Calculated properties

When β-SiB₃ is calculated with DFT (r2SCAN), the one-dimensional √⟨u²⟩ for B at 0 K is 5.1 pm, the one-dimensional √⟨u²⟩ for B at room temperature is 6.1 pm, the one-dimensional √⟨u²⟩ for Si at 0 K is 4.6 pm and the one-dimensional √⟨u²⟩ for Si at room temperature is 6.4 pm. We ran DFT (r2SCAN) on cubic barium zirconium titanium oxide Ba₂ZrTiO₆ (space group Fm-3m, cubic) and found that its one-dimensional √⟨u²⟩ for O at 0 K is 5.9 pm, its one-dimensional √⟨u²⟩ for O at room temperature is 8.2 pm, its one-dimensional √⟨u²⟩ for Ti at 0 K is 3.8 pm, its one-dimensional √⟨u²⟩ for Ti at room temperature is 6.0 pm, its one-dimensional √⟨u²⟩ for Zr at 0 K is 3.2 pm and its one-dimensional √⟨u²⟩ for Zr at room temperature is 5.5 pm.